DFT results

With DFT-r2SCAN, we obtain for NbReOs₂ [Cmcm] a unit cell volume of 242.2 Å³ and a number of formula units Z of 4. Calculations on KCuS [P6̄m2] with SG4 yield a cell volume V (Z = 1) of 63.41 Å³ and a volume per atom of 21.14 Å³. Calculations on CdO [Fm-3m] with DFT-r2SCAN yield a unit-cell volume of 105.3 Å³ and a number of formula units Z of 4. With DFT-PBEsol, we obtain for BaAlSi [P-6m2] a unit cell volume (Z = 1) of 81.08 Å³.